EAM (force field) gives hexagonal WFe2 (P6_3/mmc) a unit cell volume of 153.6 Å³ and a number of formula units Z of 4.
r2SCAN predicts that cubic ScTi3O6 (Ia-3) has a unit cell volume (Z = 8) of 882.4 Å³ and a volume per atom of 11.03 Å³.
PBE gives luzonite AlGa3As4 (P-43m) a unit cell volume of 189.6 Å³ and a number of formula units Z of 1.
rigid-ion Morse (force field) gives monoclinic scandium orthoaluminate (ScAlO3) (C2/m) a unit cell volume of 218.0 Å³ and a number of formula units Z of 4.
SCAN+rVV10 predicts that monoclinic Sc2Si2Se7 (C2/m) has a unit cell volume of 567.7 Å³ and a number of formula units Z of 2.
r2SCAN gives orthorhombic SiGe (Imm2) a unit cell volume of 256.8 Å³ and a number of atoms in the cell of 12.
HISS gives hexagonal dinickel germanide (Ni2Ge) (P6_3/mmc) a unit cell volume (Z = 2) of 67.49 Å³ and a volume per atom of 11.25 Å³.
mBEEF gives tetragonal Ga2SbS4 (I4/m) a unit cell volume (14 atoms) of 359.2 Å³.
PET-OMat-S (machine-learned potential) gives tetragonal FeRh2Al3 (P4/mmm) a unit cell volume (6 atoms) of 77.45 Å³.
PBEsol gives tetragonal Ca3Ag2Zn (P4/mmm) a unit cell volume of 144.0 Å³ and a number of formula units Z of 1.
LDA gives cubic FeRu (Fd-3m) (remark: not the ground state; doubtful) a unit cell volume of 371.6 Å³ and a number of atoms in the cell of 32.
r2SCAN predicts that CoPdSn (P4/nmm) has a unit cell volume of 98.94 Å³ and a number of atoms in the cell of 6.
PET-OMAD-S (machine-learned potential) predicts that C15 ZrV2 (Fd-3m) has a unit cell volume of 381.6 Å³, a number of formula units Z of 8 and a volume per atom of 15.90 Å³.
MACE-MPA-0 (machine-learned potential) predicts that tetragonal AuIn3 (P4/mmm) (remark: doubtful: it relaxed to a cell whose proportions differ from the given one's by over 8%) has a unit cell volume (4 atoms) of 98.24 Å³ and a volume per atom of 24.56 Å³.
r²SCAN+rVV10 predicts that Fe2Si (P-3m1) has a unit cell volume of 62.94 Å³, a number of atoms in the cell of 6 and a volume per atom of 10.49 Å³.
HISS gives LaRuSi (P4/nmm) a unit cell volume of 129.9 Å³ and a number of atoms in the cell of 6.